Calculated properties

We ran r²SCAN+rVV10 on tetragonal Ag1 Al1 Cd2 Te4 in I-42m, tetragonal and found that its area fraction of {001} facets in the Wulff shape is 6.7 %.